Computed values

## PrTl (Pm3̄m)
r2SCAN meta-GGA results
wavelength (dip in reflectance): 390 nm
reflectance (dip in reflectance): 47 %

## Sc₂RhPt (P4/mmm)
r2SCAN meta-GGA results
wavelength (dip in reflectance): 420 nm
reflectance (dip in reflectance): 24 %

## Pd₁₆Se₇ (I4̄3m)
r2SCAN meta-GGA results
wavelength (dip in reflectance): 430 nm
reflectance (dip in reflectance): 38 %

## BaCa₂Zn (P4/mmm)
r2SCAN meta-GGA results
wavelength (dip in reflectance): 620 nm
reflectance (dip in reflectance): 56 %

## Sr2GaSbP (P21/m)
r2SCAN+rVV10 results
wavelength (dip in reflectance): 580 nm
reflectance (dip in reflectance): 28 %

## YRh₂ (P6₃/mmc)
r2SCAN meta-GGA results
wavelength (dip in reflectance): 460 nm
reflectance (dip in reflectance): 58 %

## SrCuAuP (P4/nmm)
r2SCAN meta-GGA results
wavelength (dip in reflectance): 410 nm
reflectance (dip in reflectance): 27 %

## ScPt₂In (Fm3̄m)
r2SCAN meta-GGA results
wavelength (dip in reflectance): 480 nm
reflectance (dip in reflectance): 29 %

## MgAu2Ga (P63/mmc)
r2SCAN meta-GGA results
wavelength (dip in reflectance): 410 nm
reflectance (dip in reflectance): 49 %

## SrZn2AlSn (I4mm)
r2SCAN meta-GGA results
wavelength (dip in reflectance): 700 nm
reflectance (dip in reflectance): 47 %

## LaPdPt (Imma)
r2SCAN meta-GGA results
wavelength (dip in reflectance): 540 nm
reflectance (dip in reflectance): 50 %

## YMo₂Ga₂ (I4/mmm)
r2SCAN meta-GGA results
wavelength (dip in reflectance): 670 nm
reflectance (dip in reflectance): 54 %